| Compound | Symmetry | System | Functional | Result |
|---|---|---|---|---|
| CoNi$_2$Hg intermetallic | P4/mmm, No. 123 | using the CoNi$_2$Zn cell parameters | PBEsol+DMFT | Sommerfeld constant 49.72 mJ/(mol K²) |
| AgSc$_5$Se$_8$ (silver scandium selenide) | F$\bar{4}$3m, No. 216 | - | r²SCAN+rVV10 | C$_v$(50 K) 115 J/(mol K); C$_v$(100 K) 230 J/(mol K); C$_v$(200 K) 308 J/(mol K); C$_v$(298 K) 329 J/(mol K); C$_v$(600 K) 344 J/(mol K); C$_v$(1000 K) 347 J/(mol K) |
| Ga$_2$Cu$_4$AgLiS$_8$ | Amm2, No. 38 | -1% equibiaxial strain in (010) | PBEsol+DMFT | Sommerfeld constant 26.29 mJ/(mol K²) |
| HfNbC2 | P4/mmm | - | PBEsol | absolute entropy at 298.15 K 73.20 J/(mol K) |
| RuIr2ZnGa2Ge2 | Pnn2 | - | r²SCAN, harmonic | ω$_{upper}$/ω$_{lower}$ of the lowest phonon gap (r2SCAN, 1 if none) 1; vibrational zero-point energy at the r²SCAN level 31.1 meV atom⁻¹; r2SCAN vibrational entropy at 298 K 271.2 J/(mol K) |
| CuSc$_3$O$_6$ (copper scandium oxide) | Imma, No. 74 | - | PET-MAD, harmonic, on a structure that the potential relaxed and DFT didn't | upper-to-lower edge frequency ratio of the lowest phonon band gap (machine-learning potential, 1 if no gap) 1.03; ZPE (MLIP) 68.9 meV atom⁻¹; vibrational entropy at 298 K from a machine-learning potential 172 J/(mol K) |
| Sr$_5$Bi$_3$ intermetallic | P6$_3$/mcm, No. 193 | - | r²SCAN+rVV10 | entropy of lattice vibrations at 50 K 85.6 J/(mol K); entropy of lattice vibrations at 100 K 191.2 J/(mol K); entropy of lattice vibrations at 200 K 319.2 J/(mol K); entropy of lattice vibrations at 298 K 397.6 J/(mol K); entropy of lattice vibrations at 600 K 535.2 J/(mol K); entropy of lattice vibrations at 1000 K 637.6 J/(mol K) |
| Eu$_4$Ir intermetallic | I4$_1$/amd, No. 141 | - | r2SCAN | energy above the ground-state hull 0.0 meV atom⁻¹; atomisation energy per atom 3.48 eV atom⁻¹; electronic density of states at the Fermi level N(E$_F$) 0.90 per eV per atom; bare linear specific-heat coefficient γ$_b$ 10.60 mJ/(mol K²); density 7.67 g/cm^3; formation energy per atom including spin-orbit coupling -0.300 eV atom⁻¹ |